Calculated properties

Compound  Symmetry  Case  Functional  Remark  Defect formation enthalpy with the Fermi energy at midgap [eV]
Ba6Sc2Al4O15  #13  O vacancy (VO), 4g site at (0.32, 0.18, 0.69), under growth conditions most favorable to the defect  r²SCAN with HSE06 band edges  further charges may be stable  -1.39
Sr3B2S6  C2/c  B on S's site, site 8f at 0.22 0.31 0.78, in the growth that favours it most  r²SCAN with HSE06 band edges  further charges may be stable  4.52
K2MgH4  #139  substitutional Li on the Mg site (LiMg), host decomposition products as atomic reservoirs  r²SCAN with HSE06 band edges  further charges may be stable  1.37
corundum-type In2O3  R-3c  Zn on In's site, in the growth that favours it most  r²SCAN with HSE06 band edges  -  1.90
Li3DySb2  P-3m1  interstitial Li, in the growth that favours it most  r²SCAN with HSE06 band edges  -  0.68
LaYTe3  #63  Te vacancy (VTe), Wyckoff position 8f (0, 0.35, 0.56), at the chemical potential limit most favorable to the defect  r²SCAN+rVV10 with HSE06 band edges  further charges may be stable  1.11
Rb2Se2  #189  substitutional Br on the Se site (BrSe), Wyckoff position 4h (1/3, 2/3, 0.2), at the chemical potential limit that most favours the defect  r²SCAN+rVV10 with HSE06 band edges  further charges may be stable  0.51
KBOF2  #14  substitutional Ba on the K site (BaK), Wyck. 4e, frac. coords 0.35 0.72 0.85, defect's lowest-energy growth limit  r²SCAN with HSE06 band edges  further charges may be stable  0.18
Bi3B5O12  #62  Bi vacancy (VBi), growth environment most conducive to this defect, lattice site 4c (0.04, 0.25, 0.19)  r²SCAN+rVV10 with HSE06 band edges  -  1.53
NbOF3  #63  F on the O site (FO), under the most favorable growth conditions for the defect  r²SCAN+rVV10 with HSE06 band edges  further charges may be stable; Its formation energy is below zero at every Fermi level, so either the crystal takes up this defect in bulk, or a competing phase that would limit it isn't listed  -2.17
forsterite (Mg2SiO4)  Pnma  F on O's site, site 8d at 0.16 0.53 0.28, in the growth that favours it most  r²SCAN with HSE06 band edges  -  0.51
Al8SbAs7  F-43m  interstitial As, in the growth that favours it most  r²SCAN with HSE06 band edges  -  3.94
Sr2GaSbO6  I4/m  N on O's site, site 4e at 0 0 0.25, in the growth that favours it most  r²SCAN with HSE06 band edges  -  3.48
BaO2  #15  O vacancy (VO), host decomposition products as atomic reservoirs  r²SCAN with HSE06 band edges  further charges may be stable  0.11
CuAlTe2  I-42d  V on Cu's site, in the growth that favours it most  r²SCAN+rVV10 with HSE06 band edges  -  1.89
BaSrTi2O6  #107  O vacancy (VO), 4b position, fractional coordinates 0, 0.5, 0.01, optimal growth conditions for forming the defect  r²SCAN with HSE06 band edges  further charges may be stable; By its imaginary polar vibration the perfect crystal would distort at 0 K, and these numbers are for the undistorted form  -2.89
zincblende InP  -  substitutional Hf on the In site (HfIn), under the most favorable growth conditions for the defect  r²SCAN+rVV10 with HSE06 band edges  -  1.58
parawollastonite (CaSiO3)  #14  substitutional Li on the Ca site (LiCa), Wyck. 4e, frac. coords 0.03 0.12 0.25, defect's lowest-energy growth limit  r²SCAN with HSE06 band edges  further charges may be stable  0.41
Gd2S3-type Y2O3  Pnma  O vacancy, site 4c at 0.36 0.25 0.56, in the growth that favours it most  r²SCAN with HSE06 band edges  -  -2.84
alpha-AlF3  #167  Al vacancy (VAl), under the most favorable growth conditions for the defect  r²SCAN with HSE06 band edges  -  2.47
Mg2SeS  #166  substitutional Cl on the S site (ClS), under the most favorable growth conditions for the defect  r²SCAN with HSE06 band edges  -  -0.39
BeZnSi2P4  #82  substitutional O on the P site (OP), under the most favorable growth conditions for the defect  r²SCAN with HSE06 band edges  -  2.70
K2Ge(IO3)6  #148  substitutional N on the O site (NO), 18f site at (0.08, 0.16, 0.1), in equilibrium with the host's decomposition products  r²SCAN with HSE06 band edges  -  5.34
MgZnSe2  #160  Se on the Zn site (SeZn), under the most favorable growth conditions for the defect  r²SCAN+rVV10 with HSE06 band edges  -  1.79